DFT results

r²SCAN+rVV10 gives monoclinic CrNbSe₄S (P2₁/m) an unsigned quadrupole coupling constant (QCC) of Nb of 20.3 MHz, a highest-frequency Nb NQR line of 3.36 MHz, a V_zz(S) of -2.44 ×10²¹ V/m², a quadrupole asymmetry parameter for sulfur of 0.77, an unsigned quadrupole coupling constant (QCC) of S of 4.09 MHz and a highest-frequency S NQR line of 2.24 MHz.
DFT (r2SCAN) predicts that hexagonal SrPt₂B (P6₂22) has an unsigned quadrupole coupling constant (QCC) of B of 1.05 MHz and a highest-frequency B NQR line of 0.560 MHz.
DFT (r2SCAN) predicts that rhombohedral Tl₂CaHfO₆ (R3) has an unsigned quadrupole coupling constant (QCC) of Hf of 577 MHz and a highest-frequency Hf NQR line of 124 MHz.
r²SCAN+rVV10 gives triclinic C₁₇H₁₄N₄OS (P1̄) an unsigned quadrupole coupling constant (QCC) of S of 37.4 MHz and a highest-frequency S NQR line of 20.5 MHz.
DFT (r2SCAN) gives hexagonal CaAu₉Bi₂ (P6₃/mmc) an unsigned quadrupole coupling constant (QCC) of Bi of 47.4 MHz and a highest-frequency Bi NQR line of 7.90 MHz.
DFT (r2SCAN) gives tetragonal Ca₂TiPt₃Ge₄ (P4̄m2) an unsigned quadrupole coupling constant (QCC) of Ti of 4.64 MHz and a highest-frequency Ti NQR line of 0.995 MHz.
r²SCAN+rVV10 gives RbNaTlBi (R3m) an unsigned quadrupole coupling constant (QCC) of Na of 4.20 MHz, a highest-frequency Na NQR line of 2.10 MHz, a V_zz(Tl) of 1.61 ×10²¹ V/m², a quadrupole asymmetry parameter for thallium of 0.00, a V_zz(Bi) of -7.04 ×10²¹ V/m² and a quadrupole asymmetry parameter for bismuth of 0.00.
DFT (r2SCAN) predicts that monoclinic ErNi₂B₂ (C2/c) has an unsigned quadrupole coupling constant (QCC) of B of 0.832 MHz and a highest-frequency B NQR line of 0.439 MHz.